DFT results

Q: What does r2SCAN give for orthorhombic CuGeMnS$_{4}$ (Imma)?
A: The constant-volume heat capacity at 50 K is 35.0 J/(mol K), the constant-volume heat capacity at 100 K is 91.0 J/(mol K), the constant-volume heat capacity at 200 K is 142.8 J/(mol K), the constant-volume heat capacity at 298 K is 158.9 J/(mol K), the constant-volume heat capacity at 600 K is 170.1 J/(mol K) and the constant-volume heat capacity at 1000 K is 172.9 J/(mol K).

Task: estimate the r2SCAN result for monoclinic Co$_{2}$Hf$_{4}$Zn$_{5}$ (P2/m).
Answer: energy above the convex hull 87 meV per atom, E$_{coh}$ per atom 4.07 eV per atom, DOS(E$_{F}$) 0.56 per eV per atom, γ$_{band}$ 14.4 mJ/(mol K²), ρ$_{calc}$ 10.55 g/cm3 and energy of formation including the spin-orbit interaction -0.232 eV per atom

Q: What does r2SCAN give for trigonal SSr$_{3}$Te$_{2}$ (P$\bar{3}$m1)?
A: The minimum optical phonon frequency ω$_{min}$ at the Γ point (imaginary modes negative) is 66.51 cm⁻¹, the average linear thermal expansion coefficient at 300 K is 14.78 10⁻⁶/K, the in-plane (⊥ c) coefficient of linear thermal expansion at 300 K is 15.35 10⁻⁶/K, the linear expansion coefficient α$_{∥c}$ at 300 K is 13.63 10⁻⁶/K, the macroscopic Grüneisen parameter at 300 K is 1.482 and the Cp (300 K) is 148.44 J/(mol K).

Q: What does r2SCAN+rVV10 give for tetragonal AuK$_{5}$O$_{2}$Te (P4/mmm)?
A: The constant-volume heat capacity at 50 K is 95.4 J/(mol K), the constant-volume heat capacity at 100 K is 156.6 J/(mol K), the constant-volume heat capacity at 200 K is 195.3 J/(mol K), the constant-volume heat capacity at 298 K is 208.8 J/(mol K), the constant-volume heat capacity at 600 K is 219.6 J/(mol K) and the constant-volume heat capacity at 1000 K is 223.2 J/(mol K).

Q: What does r2SCAN give for orthorhombic EuGa$_{3}$Pd (Cmcm)?
A: The energy above the convex hull is 0.0 meV per atom, the E$_{coh}$ per atom is 3.68 eV per atom, the DOS(E$_{F}$) is 0.40 per eV per atom, the γ$_{band}$ is 4.65 mJ/(mol K²) and the ρ$_{calc}$ is 8.00 g/cm3.

Q: What does r2SCAN+U give for mullite-type Mn$_{2}$O$_{5}$Y?
A: The constant-volume heat capacity at 50 K is 12.0 J/(mol K), the constant-volume heat capacity at 100 K is 47.2 J/(mol K), the constant-volume heat capacity at 200 K is 110.4 J/(mol K), the constant-volume heat capacity at 298 K is 146.4 J/(mol K), the constant-volume heat capacity at 600 K is 183.2 J/(mol K) and the constant-volume heat capacity at 1000 K is 193.6 J/(mol K).

Task: estimate the r2SCAN+U result for Sr3Fe2TiO9 (P-3m1).
Answer: energy above the convex hull 14 meV per atom, DOS(E$_{F}$) 0.07 per eV per atom, γ$_{band}$ 2.6 mJ/(mol K²) and ρ$_{calc}$ 5.41 g/cm3

Q: What does PBEsol+DMFT give for monoclinic Fe$_{2}$S$_{2}$SeTe (Pm)?
A: The Sommerfeld coefficient γ is 1.914 mJ/(mol K²).

Q: What does r2SCAN+rVV10 give for tetragonal Au$_{3}$Ba$_{2}$Sb$_{4}$Sn (P$\bar{4}$m2)?
A: The energy above the convex hull is 87 meV per atom, the E$_{coh}$ per atom is 3.64 eV per atom, the DOS(E$_{F}$) is 0.26 per eV per atom, the γ$_{band}$ is 6.2 mJ/(mol K²), the ρ$_{calc}$ is 8.78 g/cm3 and the energy of formation including the spin-orbit interaction is -0.586 eV per atom.

Q: What does r2SCAN give for WCrRhIr (Pmmm)?
A: The energy above the convex hull is 65 meV per atom, the E$_{coh}$ per atom is 6.18 eV per atom, the DOS(E$_{F}$) is 0.46 per eV per atom, the γ$_{band}$ is 4.40 mJ/(mol K²), the ρ$_{calc}$ is 15.76 g/cm3 and the energy of formation including the spin-orbit interaction is -0.169 eV per atom.

Task: estimate the r2SCAN result for orthorhombic Al$_{5}$Au$_{2}$Sr (Immm).
Answer: energy above the convex hull 14 meV per atom, E$_{coh}$ per atom 3.83 eV per atom, DOS(E$_{F}$) 0.26 per eV per atom, γ$_{band}$ 4.88 mJ/(mol K²), ρ$_{calc}$ 6.55 g/cm3 and energy of formation including the spin-orbit interaction -0.530 eV per atom

Q: What does r2SCAN+rVV10, harmonic, at constant volume give for NaGaTe2 (I4/mcm)?
A: The C$_{v}$ (r2SCAN, harmonic, T = 298 K) is 96.8 J/(mol K).

Q: What does r2SCAN give for rhombohedral Cu$_{2}$Sn$_{3}$ (R$\bar{3}$c)?
A: The energy above the convex hull is 105 meV per atom, the E$_{coh}$ per atom is 3.41 eV per atom, the DOS(E$_{F}$) is 0.39 per eV per atom, the γ$_{band}$ is 4.60 mJ/(mol K²), the ρ$_{calc}$ is 7.63 g/cm3 and the energy of formation including the spin-orbit interaction is 0.108 eV per atom.

Q: What does r2SCAN give for Pr6Fe13Sb (I4/mcm)?
A: The energy above the convex hull is 27 meV per atom, the DOS(E$_{F}$) is 0.70 per eV per atom, the γ$_{band}$ is 33.0 mJ/(mol K²), the ρ$_{calc}$ is 7.13 g/cm3 and the net magnetisation without the 4f contribution is 0.00 μB per formula unit.

Q: What does r2SCAN give for tetragonal LaO$_{4}$V (I4$_{1}$/a)?
A: The S$_{vib}$ at 50 K is 9.0 J/(mol K), the S$_{vib}$ at 100 K is 33.6 J/(mol K), the S$_{vib}$ at 200 K is 84.0 J/(mol K), the S$_{vib}$ at 298 K is 125.4 J/(mol K), the S$_{vib}$ at 600 K is 214.2 J/(mol K) and the S$_{vib}$ at 1000 K is 286.2 J/(mol K).

Q: What does r2SCAN give for Ti2Ni2Ga (P42/mnm)?
A: The energy above the convex hull is 0.0 meV per atom, the E$_{coh}$ per atom is 4.82 eV per atom, the DOS(E$_{F}$) is 0.68 per eV per atom, the γ$_{band}$ is 8.00 mJ/(mol K²) and the ρ$_{calc}$ is 6.89 g/cm3.